First-principles data

* orthorhombic europium monosilicide (EuSi) (space group Cmcm, orthorhombic): r2SCAN elastic constant (C11) 90.5 GPa, elastic constant (C12) 32.5 GPa, elastic constant (C13) 29.4 GPa, elastic constant (C22) 104 GPa, elastic constant (C23) 23.9 GPa, elastic constant (C33) 126 GPa